| Crystal | Space group | Theory | Result |
|---|---|---|---|
| YRhGe<sub>2</sub> (yttrium rhodium germanide) | R-3m, #166 | DFT-r2SCAN | unscreened plasma energy of free electrons 4.60 eV; least unscreened plasma energy over polarisations 4.06 eV; lowest plasmon 17.66 eV; plasmonic quality −ε1/ε2 at 633 nm 0.14; sunlight absorbed by an opaque piece 47 %; daylight through a 10 nm film 39 % |
| Zr<sub>7</sub>Bi<sub>2</sub> intermetallic | P-62m, #189 | DFT-r2SCAN | unscreened plasma energy of free electrons 1.93 eV; least unscreened plasma energy over polarisations 1.78 eV; lowest plasmon 16.55 eV; plasmonic quality −ε1/ε2 at 633 nm 0.06; sunlight absorbed by an opaque piece 42 %; daylight through a 10 nm film 23 % |
| HfNi9Sn2 | P4/mmm | DFT-r2SCAN | unscreened plasma energy of free electrons 2.28 eV; least unscreened plasma energy over polarisations 2.12 eV; lowest plasmon 16.34 eV; plasmonic quality −ε1/ε2 at 633 nm 0.40; sunlight absorbed by an opaque piece 38 %; daylight through a 10 nm film 24 % |
| Mg<sub>2</sub>Cu<sub>3</sub>P (magnesium copper phosphide) | P6<sub>3</sub>/mmc, #194 | DFT-r2SCAN | unscreened plasma energy of free electrons 3.02 eV; least unscreened plasma energy over polarisations 2.76 eV; lowest plasmon 16.25 eV; sunlight absorbed by an opaque piece 43 %; daylight through a 10 nm film 19 %; width of hyperbolic range 0.00 eV |
| ScCo2Ga3 | P6/mmm | DFT-r2SCAN | unscreened plasma energy of free electrons 2.51 eV; least unscreened plasma energy over polarisations 2.16 eV; lowest plasmon 16.12 eV; plasmonic quality −ε1/ε2 at 633 nm 0.05; sunlight absorbed by an opaque piece 47 %; daylight through a 10 nm film 33 % |
| Y<sub>3</sub>Rh<sub>2</sub>Ir intermetallic | P-3m1, #164 | DFT-r2SCAN | unscreened plasma energy of free electrons 3.91 eV; lowest plasmon 10.74 eV; plasmonic quality −ε1/ε2 at 633 nm 0.69; sunlight absorbed by an opaque piece 38 %; daylight through a 10 nm film 46 %; width of hyperbolic range 0.00 eV |
| Pd<sub>5</sub>Sn<sub>7</sub> intermetallic | I4mm, #107 | DFT-r2SCAN | unscreened plasma energy of free electrons 3.73 eV; least unscreened plasma energy over polarisations 3.45 eV; lowest plasmon 12.70 eV; plasmonic quality −ε1/ε2 at 633 nm 0.41; sunlight absorbed by an opaque piece 34 %; daylight through a 10 nm film 21 % |
| Ir<sub>6</sub>Zn<sub>5</sub>Sn intermetallic | Immm, #71 | DFT-r2SCAN | unscreened plasma energy of free electrons 6.40 eV; least unscreened plasma energy over polarisations 6.09 eV; lowest plasmon 19.60 eV; sunlight absorbed by an opaque piece 38 %; daylight through a 10 nm film 31 %; width of hyperbolic range 0.00 eV |
| BaSr<sub>2</sub>Au<sub>4</sub> intermetallic | I-42d, #122 | DFT-r2SCAN | unscreened plasma energy of free electrons 2.45 eV; lowest plasmon 9.05 eV; sunlight absorbed by an opaque piece 51 %; daylight through a 10 nm film 58 %; width of hyperbolic range 0.00 eV; mean interband ε2 from 800 to 2500 nm 25 |
| FeNi<sub>6</sub>Cu intermetallic | P-6m2, #187 | DFT-r2SCAN | unscreened plasma energy of free electrons 6.16 eV; plasmonic quality −ε1/ε2 at 633 nm 0.51; sunlight absorbed by an opaque piece 30 %; daylight through a 10 nm film 18 %; width of hyperbolic range 0.00 eV; mean interband ε2 from 800 to 2500 nm 38 |
| BaMg6Cd2 | P4/mmm | DFT-r2SCAN | unscreened plasma energy of free electrons 5.38 eV; least unscreened plasma energy over polarisations 4.36 eV; lowest plasmon 8.97 eV; plasmonic quality −ε1/ε2 at 633 nm 1.1; sunlight absorbed by an opaque piece 23 %; daylight through a 10 nm film 24 % |
| Ba<sub>2</sub>Ge<sub>3</sub> (barium germanide) | Cmcm, #63 | DFT-r2SCAN | unscreened plasma energy of free electrons 3.16 eV; least unscreened plasma energy over polarisations 1.23 eV; lowest plasmon 11.20 eV; sunlight absorbed by an opaque piece 53 %; daylight through a 10 nm film 38 %; width of hyperbolic range 0.27 eV |
| Ti<sub>2</sub>NiPdCu<sub>2</sub>Ga<sub>2</sub> | P-4m2, #115 | DFT-r2SCAN | unscreened plasma energy of free electrons 3.04 eV; least unscreened plasma energy over polarisations 2.95 eV; lowest plasmon 14.95 eV; sunlight absorbed by an opaque piece 49 %; daylight through a 10 nm film 31 %; width of hyperbolic range 0.00 eV |
| Fe<sub>2</sub>Ni<sub>5</sub>Cu intermetallic | I4/mmm, #139 | DFT-r2SCAN | unscreened plasma energy of free electrons 6.36 eV; lowest plasmon 11.33 eV; plasmonic quality −ε1/ε2 at 633 nm 0.30; sunlight absorbed by an opaque piece 32 %; daylight through a 10 nm film 16 %; width of hyperbolic range 0.00 eV |
| MnSnS<sub>2</sub> (manganese tin sulfide) | R-3m, #166 | DFT-r2SCAN | unscreened plasma energy of free electrons 4.99 eV; least unscreened plasma energy over polarisations 3.75 eV; lowest plasmon 18.66 eV; plasmonic quality −ε1/ε2 at 633 nm 0.21; sunlight absorbed by an opaque piece 42 %; daylight through a 10 nm film 38 % |
| SrIn<sub>2</sub>Al<sub>2</sub> intermetallic | I4/mmm, #139 | DFT-r2SCAN | unscreened plasma energy of free electrons 4.47 eV; least unscreened plasma energy over polarisations 2.43 eV; lowest plasmon 11.79 eV; sunlight absorbed by an opaque piece 40 %; daylight through a 10 nm film 13 %; width of hyperbolic range 0.37 eV |
| Pd<sub>3</sub>RhTe<sub>6</sub> (palladium rhodium telluride) | R3, #146 | DFT-r2SCAN | unscreened plasma energy of free electrons 3.54 eV; least unscreened plasma energy over polarisations 3.47 eV; lowest plasmon 17.61 eV; plasmonic quality −ε1/ε2 at 633 nm 0.10; sunlight absorbed by an opaque piece 38 %; daylight through a 10 nm film 22 % |
| Po2Se3 | C2/m | r2SCAN+rVV10 | unscreened plasma energy of free electrons 4.04 eV; least unscreened plasma energy over polarisations 1.18 eV; lowest plasmon 6.84 eV; plasmonic quality −ε1/ε2 at 633 nm 0.14; sunlight absorbed by an opaque piece 34 %; daylight through a 10 nm film 10 % |
| BaPd2Ge2 | I4/mmm | DFT-r2SCAN | unscreened plasma energy of free electrons 4.90 eV; least unscreened plasma energy over polarisations 3.87 eV; lowest plasmon 11.79 eV; plasmonic quality −ε1/ε2 at 633 nm 0.54; sunlight absorbed by an opaque piece 42 %; daylight through a 10 nm film 39 % |
| Ce<sub>2</sub>Zn<sub>5</sub>Sn intermetallic | Cmcm, #63 | DFT-r2SCAN | unscreened plasma energy of free electrons 2.37 eV; least unscreened plasma energy over polarisations 1.52 eV; lowest plasmon 13.07 eV; plasmonic quality −ε1/ε2 at 633 nm 0.09; sunlight absorbed by an opaque piece 45 %; daylight through a 10 nm film 26 % |
| CaAl<sub>7</sub> intermetallic | Fm-3m, #225 | DFT-r2SCAN | unscreened plasma energy of free electrons 7.45 eV; lowest plasmon 14.83 eV; plasmonic quality −ε1/ε2 at 633 nm 1.1; sunlight absorbed by an opaque piece 18 %; daylight through a 10 nm film 10 %; mean interband ε2 from 800 to 2500 nm 64 |
| V<sub>12</sub>CoSi<sub>3</sub> (vanadium cobalt silicide) | Pmmm, #47 | DFT-r2SCAN | unscreened plasma energy of free electrons 2.35 eV; least unscreened plasma energy over polarisations 2.16 eV; lowest plasmon 20.10 eV; plasmonic quality −ε1/ε2 at 633 nm 0.20; sunlight absorbed by an opaque piece 35 %; daylight through a 10 nm film 15 % |
| La<sub>3</sub>Zn<sub>2</sub>Sn intermetallic | P-3m1, #164 | DFT-r2SCAN | unscreened plasma energy of free electrons 2.67 eV; least unscreened plasma energy over polarisations 2.29 eV; lowest plasmon 11.86 eV; plasmonic quality −ε1/ε2 at 633 nm 0.10; sunlight absorbed by an opaque piece 42 %; daylight through a 10 nm film 23 % |
| MgAg<sub>2</sub>Zn<sub>3</sub> intermetallic | Fmmm, #69 | DFT-r2SCAN | unscreened plasma energy of free electrons 7.00 eV; least unscreened plasma energy over polarisations 6.19 eV; lowest plasmon 11.02 eV; plasmonic quality −ε1/ε2 at 633 nm 0.64; sunlight absorbed by an opaque piece 25 %; daylight through a 10 nm film 15 % |
| BaAu<sub>2</sub>GaSi (barium gold gallium silicide) | P4/nmm, #129 | DFT-r2SCAN | unscreened plasma energy of free electrons 4.93 eV; least unscreened plasma energy over polarisations 4.39 eV; lowest plasmon 11.79 eV; plasmonic quality −ε1/ε2 at 633 nm 0.28; sunlight absorbed by an opaque piece 38 %; daylight through a 10 nm film 28 % |
| Mg<sub>5</sub>CuGa<sub>4</sub> intermetallic | P4/mmm, #123 | DFT-r2SCAN | unscreened plasma energy of free electrons 8.68 eV; least unscreened plasma energy over polarisations 7.98 eV; lowest plasmon 13.04 eV; plasmonic quality −ε1/ε2 at 633 nm 2.4; sunlight absorbed by an opaque piece 14 %; daylight through a 10 nm film 25 % |
| BaPtSi (barium platinum silicide) | P2<sub>1</sub>/c, #14 | DFT-r2SCAN | unscreened plasma energy of free electrons 2.28 eV; least unscreened plasma energy over polarisations 1.82 eV; lowest plasmon 11.02 eV; plasmonic quality −ε1/ε2 at 633 nm 0.04; sunlight absorbed by an opaque piece 53 %; daylight through a 10 nm film 42 % |
| Ca2CuAl3 | P63/mmc | DFT-r2SCAN | unscreened plasma energy of free electrons 3.64 eV; least unscreened plasma energy over polarisations 3.07 eV; lowest plasmon 13.17 eV; sunlight absorbed by an opaque piece 36 %; daylight through a 10 nm film 22 %; width of hyperbolic range 0.00 eV |
| Sc<sub>2</sub>Pd<sub>3</sub>Cu<sub>4</sub> intermetallic | C2/m, #12 | DFT-r2SCAN | unscreened plasma energy of free electrons 4.17 eV; least unscreened plasma energy over polarisations 4.02 eV; lowest plasmon 10.45 eV; sunlight absorbed by an opaque piece 45 %; daylight through a 10 nm film 26 %; width of hyperbolic range 0.00 eV |
| Nb3Cr2Ru | P4/mmm | DFT-r2SCAN | unscreened plasma energy of free electrons 5.17 eV; least unscreened plasma energy over polarisations 4.56 eV; lowest plasmon 10.95 eV; sunlight absorbed by an opaque piece 39 %; daylight through a 10 nm film 11 %; width of hyperbolic range 0.00 eV |
| Sc<sub>6</sub>IrAg<sub>5</sub> intermetallic | Immm, #71 | DFT-r2SCAN | unscreened plasma energy of free electrons 4.20 eV; least unscreened plasma energy over polarisations 3.53 eV; lowest plasmon 11.43 eV; plasmonic quality −ε1/ε2 at 633 nm 0.35; sunlight absorbed by an opaque piece 42 %; daylight through a 10 nm film 49 % |
| Sc<sub>6</sub>PtAl<sub>5</sub> intermetallic | Cmmm, #65 | DFT-r2SCAN | unscreened plasma energy of free electrons 2.36 eV; least unscreened plasma energy over polarisations 2.17 eV; lowest plasmon 14.23 eV; plasmonic quality −ε1/ε2 at 633 nm 0.06; sunlight absorbed by an opaque piece 43 %; daylight through a 10 nm film 23 % |